DFT results

Compound  Symmetry  System  Method  Size of cubic forces relative to harmonic forces in per cent for classical thermal motion  Percentage contribution of four-phonon processes to the scattering of heat-carrying phonons  Tunnelling contribution as a percentage of thermal conductivity
GaCrSe₃  Cmc2₁  at 600 K  r2SCAN+rVV10  23  10  2
double perovskite Y₂CoMnO₆  -  at 300 K  r2SCAN+U  14  5  7
SnWO₄  P2₁/c  at 300 K  DFT-r2SCAN  15  17  22
BaSr₂F₆  I4/mmm  at 300 K  DFT-r2SCAN  21  9  5